DFT-PBE run on BaZnSi (I4₁md, No. 109) finished: ρ_calc = 4.77 g/cc, ΔE vs. competing phases = 76 meV/atom, cohesive energy Ec = 2.83 eV per atom, electronic DOS g(EF) = 0.30 per eV per atom
an independent-particle absorption spectrum (r2SCAN, shifted to HSE06's gap) run on Cd(SeCN)2 (P21/c), gap: HSE06, wavelength: 589, thickness: 500 finished: calculated energy of the absorption threshold above the fundamental gap = 0.14 eV, polarization-dependent absorption edge shift = 0.19 eV
PBE+D3(BJ) run on tetragonal SnO, isolated sheet, 1 layer finished: energy of cleavage = 0.55 J m⁻²
DFT-r2SCAN run on Y₃Mg₂TiS₈ (R-3m, No. 166) finished: ρ_calc = 3.13 g/cc, ΔE vs. competing phases = 47 meV/atom, cohesive energy Ec = 5.17 eV per atom
DFT-PBEsol run on YAu₂Sn (Fm-3m, No. 225) finished: K0 = 104 GPa
DFT-r2SCAN run on Zr3InC (Pm-3m) finished: solar absorptance αs (flat surface) = 50 %, LSPR quality factor −ε′/ε″ (λ = 450 nm) = 0.16, R at 450 nm = 62 %, polarised reflectance contrast ΔR at 450 nm = 0 points
DFT-HSE06 run on CsAuS (Cmcm, No. 63) finished: enthalpy of formation = -0.86 eV per atom
DFT-r2SCAN run on In₂Ti₃TeO₁₂ (Cmm2, No. 35) finished: ρ_calc = 5.60 g/cc, ΔE vs. competing phases = 53 meV/atom, cohesive energy Ec = 5.47 eV per atom